compound  space group  functional  unit cell volume [Å³]  number of formula units Z
Ru$_{4}$Zr$_{3}$Ge  Im-3m  GGA-PBEsol  254.3  2